Calculated properties

Bi2In2Au7Ag (C2/m, monoclinic)
functional: DFT (r2SCAN)
states at the Fermi level per eV per atom of its element (Ag 4d): 0.043
states at the Fermi level per eV per atom of its element (Au 5d): 0.098
states at the Fermi level per eV per atom of its element (In 5s): 0.12
states at the Fermi level per eV per atom of its element (In 5p): 0.45
states at the Fermi level per eV per atom of its element (Bi 6s): 0.024
states at the Fermi level per eV per atom of its element (Bi 6p): 0.68

NiCaCN (P4/nmm, tetragonal)
functional: DFT (r2SCAN)
states at the Fermi level per eV per atom of its element (Ca 3d): 0.21
states at the Fermi level per eV per atom of its element (Ni 3d): 0.52
states at the Fermi level per eV per atom of its element (C 2p): 0.25
states at the Fermi level per eV per atom of its element (N 2p): 0.14

Sn4Pd3NiLa2 (P-4m2, tetragonal)
functional: DFT (r2SCAN)
states at the Fermi level per eV per atom of its element (La 5d): 0.84
states at the Fermi level per eV per atom of its element (La 4f): 0.097
states at the Fermi level per eV per atom of its element (Ni 3d): 0.85
states at the Fermi level per eV per atom of its element (Pd 4d): 0.24
states at the Fermi level per eV per atom of its element (Sn 5s): 0.052
states at the Fermi level per eV per atom of its element (Sn 5p): 0.44

Cu3IrNi4 (P2/c, monoclinic)
functional: DFT (r2SCAN)
states at the Fermi level per eV per atom of its element (Ni 3d): 1.08
states at the Fermi level per eV per atom of its element (Ir 5d): 1.00
states at the Fermi level per eV per atom of its element (Cu 3d): 0.21

Cu3Pt4 (C2/m, monoclinic)
functional: DFT (r2SCAN)
states at the Fermi level per eV per atom of its element (Pt 5d): 0.78
states at the Fermi level per eV per atom of its element (Cu 3d): 0.25

SnHf2Sc (Cmcm, orthorhombic)
functional: DFT (r2SCAN)
states at the Fermi level per eV per atom of its element (Sc 3d): 0.88
states at the Fermi level per eV per atom of its element (Hf 5d): 0.49
states at the Fermi level per eV per atom of its element (Sn 5s): 0.004
states at the Fermi level per eV per atom of its element (Sn 5p): 0.069

PtMnLi3O6 (C2, monoclinic)
functional: DFT (r2SCAN)
states at the Fermi level per eV per atom of its element (Mn 3d): 0.075
states at the Fermi level per eV per atom of its element (Pt 5d): 0.50
states at the Fermi level per eV per atom of its element (O 2p): 0.16

RuW2V3 (P4/mmm, tetragonal)
functional: DFT (r2SCAN)
states at the Fermi level per eV per atom of its element (V 3d): 0.53
states at the Fermi level per eV per atom of its element (W 5d): 0.40
states at the Fermi level per eV per atom of its element (Ru 4d): 0.34

InCu5Y12 (Immm, orthorhombic)
functional: DFT (r2SCAN)
states at the Fermi level per eV per atom of its element (Y 4d): 0.84
states at the Fermi level per eV per atom of its element (Cu 3d): 0.085
states at the Fermi level per eV per atom of its element (In 5s): 0.039
states at the Fermi level per eV per atom of its element (In 5p): 0.41

Rh2NiNb2 (C2/m, monoclinic)
functional: DFT (r2SCAN)
states at the Fermi level per eV per atom of its element (Nb 4d): 0.99
states at the Fermi level per eV per atom of its element (Ni 3d): 0.86
states at the Fermi level per eV per atom of its element (Rh 4d): 0.49

Ni2TmGe2 (I4/mmm, tetragonal)
functional: DFT (r2SCAN)
states at the Fermi level per eV per atom of its element (Tm 5d): 0.64
states at the Fermi level per eV per atom of its element (Ni 3d): 0.75
states at the Fermi level per eV per atom of its element (Ge 4s): 0.038
states at the Fermi level per eV per atom of its element (Ge 4p): 0.31

CaRuIrAs2 (I-4m2)
functional: DFT (r2SCAN)
states at the Fermi level per eV per atom of its element (Ca 3d): 0.32
states at the Fermi level per eV per atom of its element (Ru 4d): 0.46
states at the Fermi level per eV per atom of its element (Ir 5d): 0.26
states at the Fermi level per eV per atom of its element (As 4s): 0.039
states at the Fermi level per eV per atom of its element (As 4p): 0.23